DFT results

Crystal	Symmetry	System	Method	Remark	Result
I	#13	+2% biaxial strain parallel to (001)	DFT (LDA)	-	minimum optical phonon frequency ω$_{min}$ at the Γ point (imaginary modes negative) 39.98 cm-1
C1 Hf1 Se1 Zr1	#160	-	DFT-PBEsol	-	minimum optical phonon frequency ω$_{min}$ at the Γ point (imaginary modes negative) 151.5 cm-1
ordered Ga$_{0.4}$Al$_{0.6}$P$_{0.6}$As$_{0.4}$	#160	-1% biaxial strain parallel to (0001)	DFT (r2SCAN)	-	minimum optical phonon frequency ω$_{min}$ at the Γ point (imaginary modes negative) 53.26 cm-1; relative permittivity ε$_{r}$ (electronic contribution, averaged over directions) 8.554; zero-frequency electronic refractive index (directional average) 2.925
Ca1 Ga1 Zn1	#194	-	DFT-PBEsol	-	minimum optical phonon frequency ω$_{min}$ at the Γ point (imaginary modes negative) 39.01 cm-1
Cu1 La1 S3 Sn1	#11	+2% biaxial (001) strain at constant perpendicular cell length	DFT (r2SCAN)	doubtful: it relaxed to a cell whose proportions differ from the given one's by over 8%	minimum optical phonon frequency ω$_{min}$ at the Γ point (imaginary modes negative) 48.91 cm-1; relative permittivity ε$_{r}$ (electronic contribution, averaged over directions) 6.997; zero-frequency electronic refractive index (directional average) 2.645
ordered PdGe$_{0.2}$Si$_{0.8}$	#123	-	PET-MAD-S 1.6 (machine-learned potential)	-	minimum optical phonon frequency ω$_{min}$ at the Γ point (imaginary modes negative) 12.69 cm-1
BaPtZnGa2	I-4m2	-	hybrid DFT (HSE06)	-	minimum optical phonon frequency ω$_{min}$ at the Γ point (imaginary modes negative) -34.18 cm-1
ordered Si$_{0.5}$Sn$_{0.25}$Ge$_{0.25}$	#9	-	GFN1-xTB (tight binding)	-	minimum optical phonon frequency ω$_{min}$ at the Γ point (imaginary modes negative) 43.17 cm-1
Zr2N2O	I4/mmm	-	DFT-PBEsol	-	minimum optical phonon frequency ω$_{min}$ at the Γ point (imaginary modes negative) 163.2 cm-1; relative permittivity ε$_{r}$ (electronic contribution, averaged over directions) 5.914; zero-frequency electronic refractive index (directional average) 2.432
Al2 O4 Sr1	#227	-	rigid-ion Morse (force field)	-	minimum optical phonon frequency ω$_{min}$ at the Γ point (imaginary modes negative) -167.9 cm-1
SrIr5	P6/mmm	-	DFT (LDA)	-	minimum optical phonon frequency ω$_{min}$ at the Γ point (imaginary modes negative) 26.34 cm-1
Li1 Nb1 Os1 Pb1	#216	same cell size and shape as LiNbOsSn	DFT (LDA)	-	minimum optical phonon frequency ω$_{min}$ at the Γ point (imaginary modes negative) 163.3 cm-1; relative permittivity ε$_{r}$ (electronic contribution, averaged over directions) 27.30; zero-frequency electronic refractive index (directional average) 5.225; optical birefringence (extraordinary minus ordinary) 0.000